crystal, space group, theory, bulk modulus [GPa], experiment
olivine-type GaYCaO4, -, DFT-r2SCAN, 129, -
Fe7(BF4)2F19, R-3, r²SCAN+U, 44, -
FeZr6As2, "P-62m, hexagonal", DFT-r2SCAN, 121, -
ScBiS3, "P2_1/m, monoclinic", DFT-PBEsol, 34, -
Sc2AsSe, "R-3m, rhombohedral", DFT-r2SCAN, 88, -
ReZrB3, "Cmcm, orthorhombic", DFT-r2SCAN, 285, -
ReLi5N4, "Pmmn, orthorhombic", DFT-r2SCAN, 76, -
YIG (yttrium iron garnet), -, HSE06+D3, 173, "bulk modulus = 161.5 GPa (garnet, single crystal, 296 K, from single-crystal stiffnesses)"